Calculated properties

At the DFT (r2SCAN) level, monoclinic barium calcium iridium oxide Ba₃CaIr₂O₉ [C2/c] shows an rms displacement of Ba along the a axis at 298 K of 0.096 Å, an rms displacement of Ba along the b axis at 298 K of 0.096 Å, a Ba c-axis RMS displacement at 298 K of 0.109 Å, an rms displacement of Ca along the a axis at 298 K of 0.072 Å, an rms displacement of Ca along the b axis at 298 K of 0.073 Å and a Ca c-axis RMS displacement at 298 K of 0.072 Å. At the r2SCAN+U level, monoclinic calcium titanium niobium oxide Ca₂TiNbO₆ [P2₁/m] shows an rms displacement of Ca along the a axis at 298 K of 0.083 Å, an rms displacement of Ca along the b axis at 298 K of 0.089 Å, a Ca c-axis RMS displacement at 298 K of 0.081 Å, an rms displacement of Ti along the a axis at 298 K of 0.061 Å, an rms displacement of Ti along the b axis at 298 K of 0.062 Å and a Ti c-axis RMS displacement at 298 K of 0.060 Å. At the DFT (r2SCAN) level, rhombohedral InZnPS [R3m] shows a Zn c-axis RMS displacement at 298 K of 0.103 Å, an rms displacement of Zn perpendicular to c at 298 K of 0.119 Å, an In c-axis RMS displacement at 298 K of 0.105 Å, an rms displacement of In perpendicular to c at 298 K of 0.100 Å, a P c-axis RMS displacement at 298 K of 0.095 Å and an rms displacement of P perpendicular to c at 298 K of 0.096 Å. At the r2SCAN+U+rVV10 level, rhombohedral chromium iodide CrI₃ [R-3] shows a Cr c-axis RMS displacement at 298 K of 0.127 Å, an rms displacement of Cr perpendicular to c at 298 K of 0.106 Å, an I c-axis RMS displacement at 298 K of 0.138 Å and an rms displacement of I perpendicular to c at 298 K of 0.125 Å. At the DFT (r2SCAN) level, tetragonal Fe₃Cu₂Sr₄O₈Se₂ [I4/mmm] shows an O c-axis RMS displacement at 298 K of 0.108 Å, an rms displacement of O perpendicular to c at 298 K of 0.094 Å, a Se c-axis RMS displacement at 298 K of 0.094 Å and an rms displacement of Se perpendicular to c at 298 K of 0.093 Å. According to r2SCAN+U, orthorhombic yttrium molybdenum oxide Y₂MoO₅ [Pnma] has an rms displacement of O along the a axis at 298 K of 0.070 Å, an rms displacement of O along the b axis at 298 K of 0.067 Å and an O c-axis RMS displacement at 298 K of 0.069 Å. According to r2SCAN+rVV10, rhombohedral cesium yttrium bromide Cs₃Y₂Br₉ [R-3c] has a Cs c-axis RMS displacement at 298 K of 0.190 Å, an rms displacement of Cs perpendicular to c at 298 K of 0.183 Å, an Y c-axis RMS displacement at 298 K of 0.146 Å, an rms displacement of Y perpendicular to c at 298 K of 0.132 Å, a Br c-axis RMS displacement at 298 K of 0.177 Å and an rms displacement of Br perpendicular to c at 298 K of 0.171 Å. At the DFT (r2SCAN) level, orthorhombic KInTe₂O₆ [Pnma] shows an rms displacement of K along the a axis at 298 K of 0.124 Å, an rms displacement of K along the b axis at 298 K of 0.117 Å, a K c-axis RMS displacement at 298 K of 0.134 Å, an rms displacement of In along the a axis at 298 K of 0.089 Å, an rms displacement of In along the b axis at 298 K of 0.076 Å and an In c-axis RMS displacement at 298 K of 0.090 Å. At the r2SCAN+U level, tetragonal barium strontium manganese oxide BaSrMnO₄ [I4mm] shows a Ba c-axis RMS displacement at 298 K of 0.064 Å, an rms displacement of Ba perpendicular to c at 298 K of 0.068 Å, a Sr c-axis RMS displacement at 298 K of 0.072 Å, an rms displacement of Sr perpendicular to c at 298 K of 0.076 Å, a Mn c-axis RMS displacement at 298 K of 0.057 Å and an rms displacement of Mn perpendicular to c at 298 K of 0.056 Å. At the r2SCAN+rVV10 level, orthorhombic lanthanum zinc oxide La₃ZnO [Imma] shows an rms displacement of La along the a axis at 298 K of 0.117 Å, an rms displacement of La along the b axis at 298 K of 0.121 Å, a La c-axis RMS displacement at 298 K of 0.125 Å, an rms displacement of Zn along the a axis at 298 K of 0.150 Å, an rms displacement of Zn along the b axis at 298 K of 0.133 Å and a Zn c-axis RMS displacement at 298 K of 0.139 Å. At the DFT (r2SCAN) level, tetragonal barium gold scandium oxide Ba₂AuScO₄ [P4/mmm] shows an O c-axis RMS displacement at 298 K of 0.097 Å and an rms displacement of O perpendicular to c at 298 K of 0.112 Å. At the DFT (r2SCAN) level, tetragonal intermetallic PdGa₅ [I4/mcm] shows a Pd c-axis RMS displacement at 298 K of 0.083 Å, an rms displacement of Pd perpendicular to c at 298 K of 0.089 Å, a Ga c-axis RMS displacement at 298 K of 0.113 Å and an rms displacement of Ga perpendicular to c at 298 K of 0.128 Å. At the DFT (r2SCAN) level, monoclinic platinum silicide Pt₆Si₅ [P2₁/m] shows an rms displacement of Pt along the a axis at 298 K of 0.069 Å, an rms displacement of Pt along the b axis at 298 K of 0.085 Å, a Pt c-axis RMS displacement at 298 K of 0.066 Å, an rms displacement of Si along the a axis at 298 K of 0.089 Å, an rms displacement of Si along the b axis at 298 K of 0.071 Å and a Si c-axis RMS displacement at 298 K of 0.081 Å. At the r2SCAN+U level, ludwigite-type Ni₂GaO₅B shows an rms displacement of Ni along the a axis at 298 K of 0.062 Å, an rms displacement of Ni along the b axis at 298 K of 0.060 Å, a Ni c-axis RMS displacement at 298 K of 0.067 Å, an rms displacement of Ga along the a axis at 298 K of 0.058 Å, an rms displacement of Ga along the b axis at 298 K of 0.066 Å and a Ga c-axis RMS displacement at 298 K of 0.058 Å. According to r2SCAN+U, tetragonal NiAs₂O₄ [P4₂/mbc] has a Ni c-axis RMS displacement at 298 K of 0.067 Å, an rms displacement of Ni perpendicular to c at 298 K of 0.084 Å, an As c-axis RMS displacement at 298 K of 0.083 Å, an rms displacement of As perpendicular to c at 298 K of 0.087 Å, an O c-axis RMS displacement at 298 K of 0.080 Å and an rms displacement of O perpendicular to c at 298 K of 0.109 Å. At the r2SCAN+U level, orthorhombic calcium titanium oxide CaTi₂O₄ [Cmcm] shows an rms displacement of Ca along the a axis at 298 K of 0.061 Å, an rms displacement of Ca along the b axis at 298 K of 0.073 Å, a Ca c-axis RMS displacement at 298 K of 0.079 Å, an rms displacement of Ti along the a axis at 298 K of 0.062 Å, an rms displacement of Ti along the b axis at 298 K of 0.059 Å and a Ti c-axis RMS displacement at 298 K of 0.061 Å. According to DFT (r2SCAN), aragonite-type EuCO₃ has an rms displacement of Eu along the a axis at 298 K of 0.096 Å, an rms displacement of Eu along the b axis at 298 K of 0.086 Å, a Eu c-axis RMS displacement at 298 K of 0.088 Å, an rms displacement of C along the a axis at 298 K of 0.088 Å, an rms displacement of C along the b axis at 298 K of 0.084 Å and a C c-axis RMS displacement at 298 K of 0.091 Å. According to DFT (r2SCAN), orthorhombic calcium titanium oxide CaTi₂O₅ [Pbam] has an rms displacement of Ca along the a axis at 298 K of 0.093 Å, an rms displacement of Ca along the b axis at 298 K of 0.073 Å, a Ca c-axis RMS displacement at 298 K of 0.085 Å, an rms displacement of Ti along the a axis at 298 K of 0.073 Å, an rms displacement of Ti along the b axis at 298 K of 0.065 Å and a Ti c-axis RMS displacement at 298 K of 0.063 Å. At the DFT (r2SCAN) level, orthorhombic AlBaSi₄O₃N₅ [Cmc2₁] shows an rms displacement of Si along the a axis at 298 K of 0.055 Å, an rms displacement of Si along the b axis at 298 K of 0.063 Å, a Si c-axis RMS displacement at 298 K of 0.053 Å, an rms displacement of O along the a axis at 298 K of 0.110 Å, an rms displacement of O along the b axis at 298 K of 0.069 Å and an O c-axis RMS displacement at 298 K of 0.090 Å. According to r2SCAN+U, monoclinic calcium molybdenum fluoride Ca₂MoF₈ [C2/m] has an rms displacement of F along the a axis at 298 K of 0.116 Å, an rms displacement of F along the b axis at 298 K of 0.106 Å and a F c-axis RMS displacement at 298 K of 0.122 Å. According to r2SCAN+U, monoclinic VMgSi₂O₆ [C2/c] has an rms displacement of Si along the a axis at 298 K of 0.061 Å, an rms displacement of Si along the b axis at 298 K of 0.067 Å, a Si c-axis RMS displacement at 298 K of 0.061 Å, an rms displacement of O along the a axis at 298 K of 0.081 Å, an rms displacement of O along the b axis at 298 K of 0.087 Å and an O c-axis RMS displacement at 298 K of 0.077 Å. At the r2SCAN+U level, gillardite (Cu₃NiO₆H₆Cl₂) shows a Cu c-axis RMS displacement at 298 K of 0.102 Å, an rms displacement of Cu perpendicular to c at 298 K of 0.090 Å, a Ni c-axis RMS displacement at 298 K of 0.079 Å, an rms displacement of Ni perpendicular to c at 298 K of 0.089 Å, an O c-axis RMS displacement at 298 K of 0.101 Å and an rms displacement of O perpendicular to c at 298 K of 0.092 Å. According to DFT (r2SCAN), orthorhombic CaSe₂O₅ [Pbcn] has an rms displacement of Ca along the a axis at 298 K of 0.116 Å, an rms displacement of Ca along the b axis at 298 K of 0.099 Å, a Ca c-axis RMS displacement at 298 K of 0.098 Å, an rms displacement of Se along the a axis at 298 K of 0.103 Å, an rms displacement of Se along the b axis at 298 K of 0.111 Å and a Se c-axis RMS displacement at 298 K of 0.132 Å. According to DFT (r2SCAN), rhombohedral barium palladium oxide Ba₄PdO₆ [R-3c] has a Ba c-axis RMS displacement at 298 K of 0.088 Å, an rms displacement of Ba perpendicular to c at 298 K of 0.090 Å, a Pd c-axis RMS displacement at 298 K of 0.064 Å, an rms displacement of Pd perpendicular to c at 298 K of 0.067 Å, an O c-axis RMS displacement at 298 K of 0.091 Å and an rms displacement of O perpendicular to c at 298 K of 0.094 Å. According to DFT (r2SCAN), triclinic CaZn₂P₂O₈ [P-1] has an rms displacement of P along the a axis at 298 K of 0.076 Å, an rms displacement of P along the b axis at 298 K of 0.081 Å, a P c-axis RMS displacement at 298 K of 0.078 Å, an rms displacement of O along the a axis at 298 K of 0.103 Å, an rms displacement of O along the b axis at 298 K of 0.103 Å and an O c-axis RMS displacement at 298 K of 0.104 Å. At the r2SCAN+rVV10 level, monoclinic Ba₆Te₃Se₂S [C2/m] shows an rms displacement of Ba along the a axis at 298 K of 0.108 Å, an rms displacement of Ba along the b axis at 298 K of 0.106 Å, a Ba c-axis RMS displacement at 298 K of 0.107 Å, an rms displacement of Te along the a axis at 298 K of 0.109 Å, an rms displacement of Te along the b axis at 298 K of 0.109 Å and a Te c-axis RMS displacement at 298 K of 0.107 Å. According to r2SCAN+rVV10, trigonal ordered Cs₁.₅Rb₀.₅KBi [P3m1] has a Bi c-axis RMS displacement at 298 K of 0.171 Å and an rms displacement of Bi perpendicular to c at 298 K of 0.159 Å. At the r2SCAN+U level, orthorhombic GeVO₄ [Cmmm] shows an rms displacement of Ge along the a axis at 298 K of 0.051 Å, an rms displacement of Ge along the b axis at 298 K of 0.059 Å, a Ge c-axis RMS displacement at 298 K of 0.049 Å, an rms displacement of V along the a axis at 298 K of 0.054 Å, an rms displacement of V along the b axis at 298 K of 0.061 Å and a V c-axis RMS displacement at 298 K of 0.053 Å. At the DFT (r2SCAN) level, CeNF [P4/nmm] shows a Ce c-axis RMS displacement at 298 K of 0.061 Å, an rms displacement of Ce perpendicular to c at 298 K of 0.063 Å, a N c-axis RMS displacement at 298 K of 0.085 Å, an rms displacement of N perpendicular to c at 298 K of 0.074 Å, a F c-axis RMS displacement at 298 K of 0.093 Å and an rms displacement of F perpendicular to c at 298 K of 0.107 Å. At the DFT (r2SCAN) level, BaGe(BO3)2 [R-3] shows an O c-axis RMS displacement at 298 K of 0.105 Å and an rms displacement of O perpendicular to c at 298 K of 0.079 Å. According to DFT (r2SCAN), TbFe2B2 [I4/mmm] has a Tb c-axis RMS displacement at 298 K of 0.062 Å, an rms displacement of Tb perpendicular to c at 298 K of 0.070 Å, a Fe c-axis RMS displacement at 298 K of 0.065 Å, an rms displacement of Fe perpendicular to c at 298 K of 0.062 Å, a B c-axis RMS displacement at 298 K of 0.103 Å and an rms displacement of B perpendicular to c at 298 K of 0.074 Å. At the DFT (r2SCAN) level, Ba4B2ON4 [Cmce] shows an rms displacement of Ba along the a axis at 298 K of 0.109 Å, an rms displacement of Ba along the b axis at 298 K of 0.106 Å, a Ba c-axis RMS displacement at 298 K of 0.106 Å, an rms displacement of B along the a axis at 298 K of 0.095 Å, an rms displacement of B along the b axis at 298 K of 0.109 Å and a B c-axis RMS displacement at 298 K of 0.108 Å.